Computed values

r2SCAN meta-GGA gives Y5Sn2Ge2 in Cmce a unscreened plasma energy of free electrons of 2.46 eV, a least unscreened plasma energy over polarisations of 1.78 eV, a lowest plasmon of 14.18 eV, a sunlight absorbed by an opaque piece of 53 %, a daylight through a 10 nm film of 35 % and a width of hyperbolic range of 0.00 eV. r2SCAN meta-GGA gives cubic CaMgRh₄ in F4̄3m, cubic a unscreened plasma energy of free electrons of 4.93 eV, a lowest plasmon of 9.65 eV, a plasmonic quality −ε1/ε2 at 633 nm of 0.97, a sunlight absorbed by an opaque piece of 28 %, a daylight through a 10 nm film of 23 % and a mean interband ε2 from 800 to 2500 nm of 57. r2SCAN meta-GGA predicts that trigonal Mg₂Rh₃Bi in P3̄m1, trigonal has a unscreened plasma energy of free electrons of 3.53 eV, a least unscreened plasma energy over polarisations of 3.35 eV, a lowest plasmon of 17.22 eV, a sunlight absorbed by an opaque piece of 45 %, a daylight through a 10 nm film of 22 % and a width of hyperbolic range of 0.00 eV. r2SCAN meta-GGA gives tetragonal HfCo₂Au in P4/mmm, tetragonal a unscreened plasma energy of free electrons of 3.01 eV, a least unscreened plasma energy over polarisations of 2.77 eV, a lowest plasmon of 14.74 eV, a sunlight absorbed by an opaque piece of 43 %, a daylight through a 10 nm film of 11 % and a width of hyperbolic range of 0.00 eV. r2SCAN meta-GGA predicts that tetragonal Mg₈Sb in I4/mmm, tetragonal has a unscreened plasma energy of free electrons of 6.20 eV, a least unscreened plasma energy over polarisations of 5.97 eV, a lowest plasmon of 11.84 eV, a plasmonic quality −ε1/ε2 at 633 nm of 1.9, a sunlight absorbed by an opaque piece of 16 % and a daylight through a 10 nm film of 24 %. r2SCAN meta-GGA gives tetragonal Mg₆Rh₂Ag in P4₂/mnm, tetragonal a unscreened plasma energy of free electrons of 4.64 eV, a least unscreened plasma energy over polarisations of 4.38 eV, a lowest plasmon of 12.36 eV, a plasmonic quality −ε1/ε2 at 633 nm of 0.48, a sunlight absorbed by an opaque piece of 33 % and a daylight through a 10 nm film of 33 %. r2SCAN meta-GGA predicts that tetragonal TaPt₆Al in P4/mmm, tetragonal has a unscreened plasma energy of free electrons of 2.02 eV, a least unscreened plasma energy over polarisations of 1.93 eV, a sunlight absorbed by an opaque piece of 42 %, a daylight through a 10 nm film of 12 %, a width of hyperbolic range of 0.00 eV and a mean interband ε2 from 800 to 2500 nm of 28. r2SCAN meta-GGA predicts that tetragonal LaRh₂AsP in P4/nmm, tetragonal has a unscreened plasma energy of free electrons of 3.50 eV, a least unscreened plasma energy over polarisations of 2.32 eV, a lowest plasmon of 16.71 eV, a sunlight absorbed by an opaque piece of 47 %, a daylight through a 10 nm film of 33 % and a width of hyperbolic range of 0.00 eV. r2SCAN meta-GGA gives tetragonal SrPt₃Ga₄ in P4/mmm, tetragonal a unscreened plasma energy of free electrons of 5.76 eV, a least unscreened plasma energy over polarisations of 4.39 eV, a lowest plasmon of 13.71 eV, a plasmonic quality −ε1/ε2 at 633 nm of 1.1, a sunlight absorbed by an opaque piece of 29 % and a daylight through a 10 nm film of 36 %. r2SCAN meta-GGA gives orthorhombic Zr₂Rh₃Ir₃ in Pmmm, orthorhombic a unscreened plasma energy of free electrons of 5.90 eV, a least unscreened plasma energy over polarisations of 5.76 eV, a lowest plasmon of 12.94 eV, a plasmonic quality −ε1/ε2 at 633 nm of 0.09, a sunlight absorbed by an opaque piece of 37 % and a daylight through a 10 nm film of 23 %. r2SCAN meta-GGA predicts that rhombohedral Ti₂FeCo₃ in R3̄m, rhombohedral has a unscreened plasma energy of free electrons of 3.51 eV, a least unscreened plasma energy over polarisations of 3.45 eV, a lowest plasmon of 9.68 eV, a plasmonic quality −ε1/ε2 at 633 nm of 0.17, a sunlight absorbed by an opaque piece of 37 % and a daylight through a 10 nm film of 19 %. r2SCAN+rVV10 predicts that triclinic C₂₀H₂₀AsF₆O₄S₈ in P1̄, triclinic has a unscreened plasma energy of free electrons of 0.78 eV, a least unscreened plasma energy over polarisations of 0.01 eV, a lowest plasmon of 0.76 eV, an interband onset of 7.98 eV, a width of clear window above plasmon of 7.22 eV and a sunlight absorbed by an opaque piece of 87 %. r2SCAN meta-GGA gives hexagonal ErPtSn in P6̄2m, hexagonal a unscreened plasma energy of free electrons of 3.08 eV, a least unscreened plasma energy over polarisations of 2.38 eV, a lowest plasmon of 14.83 eV, a sunlight absorbed by an opaque piece of 49 %, a daylight through a 10 nm film of 24 % and a width of hyperbolic range of 0.01 eV. r2SCAN meta-GGA gives HfNbMo in Amm2 a unscreened plasma energy of free electrons of 3.94 eV, a least unscreened plasma energy over polarisations of 2.35 eV, a lowest plasmon of 20.91 eV, a plasmonic quality −ε1/ε2 at 633 nm of 0.12, a sunlight absorbed by an opaque piece of 35 % and a daylight through a 10 nm film of 14 %. r2SCAN meta-GGA gives rhombohedral ScNiRu₂Ga₄ in R3̄m, rhombohedral a unscreened plasma energy of free electrons of 3.31 eV, a least unscreened plasma energy over polarisations of 2.47 eV, a lowest plasmon of 18.05 eV, a plasmonic quality −ε1/ε2 at 633 nm of 0.09, a sunlight absorbed by an opaque piece of 41 % and a daylight through a 10 nm film of 21 %. r2SCAN meta-GGA predicts that cubic Ba₂RhPtZn₆ in Fm3̄m, cubic has a unscreened plasma energy of free electrons of 3.54 eV, a lowest plasmon of 10.62 eV, a sunlight absorbed by an opaque piece of 59 %, a daylight through a 10 nm film of 38 % and a mean interband ε2 from 800 to 2500 nm of 7.7. r2SCAN meta-GGA predicts that tetragonal La₂CuZn in P4/mmm, tetragonal has a unscreened plasma energy of free electrons of 4.59 eV, a lowest plasmon of 11.63 eV, a plasmonic quality −ε1/ε2 at 633 nm of 0.12, a sunlight absorbed by an opaque piece of 38 %, a daylight through a 10 nm film of 24 % and a width of hyperbolic range of 0.00 eV. r2SCAN meta-GGA gives orthorhombic HfZnAl₄ in Cmmm, orthorhombic a unscreened plasma energy of free electrons of 4.98 eV, a least unscreened plasma energy over polarisations of 4.24 eV, a lowest plasmon of 16.24 eV, a plasmonic quality −ε1/ε2 at 633 nm of 0.06, a sunlight absorbed by an opaque piece of 34 % and a daylight through a 10 nm film of 9 %. r2SCAN meta-GGA gives hexagonal PbNbS₂ in P6₃/mmc, hexagonal a unscreened plasma energy of free electrons of 4.41 eV, a least unscreened plasma energy over polarisations of 2.63 eV, a lowest plasmon of 8.91 eV, a sunlight absorbed by an opaque piece of 52 %, a daylight through a 10 nm film of 38 % and a width of hyperbolic range of 0.37 eV. r2SCAN meta-GGA gives monoclinic Y₃Ga₄Si₂ in C2/m, monoclinic a unscreened plasma energy of free electrons of 3.88 eV, a least unscreened plasma energy over polarisations of 3.31 eV, a lowest plasmon of 14.78 eV, a sunlight absorbed by an opaque piece of 46 %, a daylight through a 10 nm film of 18 % and a width of hyperbolic range of 0.00 eV. r2SCAN meta-GGA gives BaZnSn in P63/mmc a unscreened plasma energy of free electrons of 1.57 eV, a least unscreened plasma energy over polarisations of 0.91 eV, a lowest plasmon of 10.20 eV, a plasmonic quality −ε1/ε2 at 633 nm of 0.19, a sunlight absorbed by an opaque piece of 55 % and a daylight through a 10 nm film of 42 %. r2SCAN+rVV10 predicts that Sn2AsSe in I41/amd has a unscreened plasma energy of free electrons of 5.75 eV, a least unscreened plasma energy over polarisations of 3.49 eV, a lowest plasmon of 15.90 eV, a sunlight absorbed by an opaque piece of 35 %, a daylight through a 10 nm film of 9 % and a width of hyperbolic range of 0.39 eV. r2SCAN meta-GGA gives tetragonal BaSrCa₂Cu in P4/mmm, tetragonal a unscreened plasma energy of free electrons of 2.71 eV, a lowest plasmon of 4.17 eV, a width of clear window above plasmon of 0.00 eV, a plasmonic quality −ε1/ε2 at 633 nm of 0.71, a sunlight absorbed by an opaque piece of 40 % and a daylight through a 10 nm film of 50 %. r2SCAN meta-GGA predicts that monoclinic Ca₂PdP₂ in C2/m, monoclinic has a unscreened plasma energy of free electrons of 1.80 eV, a least unscreened plasma energy over polarisations of 1.33 eV, a lowest plasmon of 15.29 eV, a sunlight absorbed by an opaque piece of 64 %, a daylight through a 10 nm film of 41 % and a width of hyperbolic range of 0.05 eV. r2SCAN meta-GGA gives Ta12Sn3Bi in Pmmm a unscreened plasma energy of free electrons of 3.39 eV, a lowest plasmon of 19.53 eV, a sunlight absorbed by an opaque piece of 44 %, a daylight through a 10 nm film of 17 %, a width of hyperbolic range of 0.00 eV and a mean interband ε2 from 800 to 2500 nm of 33. r2SCAN meta-GGA gives Hf4Zr3In in Immm a unscreened plasma energy of free electrons of 3.01 eV, a least unscreened plasma energy over polarisations of 2.65 eV, a lowest plasmon of 16.55 eV, a plasmonic quality −ε1/ε2 at 633 nm of 0.15, a sunlight absorbed by an opaque piece of 39 % and a daylight through a 10 nm film of 21 %. r2SCAN+rVV10 gives orthorhombic La₂AgSe in Cmcm, orthorhombic a unscreened plasma energy of free electrons of 2.91 eV, a least unscreened plasma energy over polarisations of 1.55 eV, a lowest plasmon of 11.19 eV, a plasmonic quality −ε1/ε2 at 633 nm of 0.34, a sunlight absorbed by an opaque piece of 47 % and a daylight through a 10 nm film of 53 %. r2SCAN meta-GGA gives monoclinic Pd₅B₂ in C2/c, monoclinic a unscreened plasma energy of free electrons of 4.26 eV, a least unscreened plasma energy over polarisations of 3.90 eV, a plasmonic quality −ε1/ε2 at 633 nm of 0.28, a sunlight absorbed by an opaque piece of 38 %, a daylight through a 10 nm film of 25 % and a width of hyperbolic range of 0.00 eV. r2SCAN meta-GGA gives tetragonal Sc₄TiAu₅ in P4/mmm, tetragonal a unscreened plasma energy of free electrons of 5.27 eV, a least unscreened plasma energy over polarisations of 5.03 eV, a lowest plasmon of 11.92 eV, a plasmonic quality −ε1/ε2 at 633 nm of 0.52, a sunlight absorbed by an opaque piece of 41 % and a daylight through a 10 nm film of 56 %. r2SCAN+rVV10 predicts that Y4GaPTe2 in P2/m has a unscreened plasma energy of free electrons of 2.18 eV, a least unscreened plasma energy over polarisations of 1.88 eV, a lowest plasmon of 15.68 eV, a sunlight absorbed by an opaque piece of 61 %, a daylight through a 10 nm film of 49 % and a width of hyperbolic range of 0.00 eV. r2SCAN meta-GGA gives B2 CoSi a unscreened plasma energy of free electrons of 4.90 eV, a lowest plasmon of 23.62 eV, a sunlight absorbed by an opaque piece of 48 %, a daylight through a 10 nm film of 27 % and a mean interband ε2 from 800 to 2500 nm of 17. r2SCAN meta-GGA predicts that orthorhombic PdAu₂Zn₆ in Immm, orthorhombic has a unscreened plasma energy of free electrons of 7.47 eV, a least unscreened plasma energy over polarisations of 6.36 eV, a lowest plasmon of 10.67 eV, a plasmonic quality −ε1/ε2 at 633 nm of 1.8, a sunlight absorbed by an opaque piece of 20 % and a daylight through a 10 nm film of 32 %.